{"formula": "monoclinic Mg₂ZrI₆", "sg": "P2₁/m, No. 11", "xc": "r2SCAN+rVV10", "density [g/cm³]": 4.95, "energy above competing phases [meV/atom]": 17, "cohesive energy [eV/atom]": 3.18}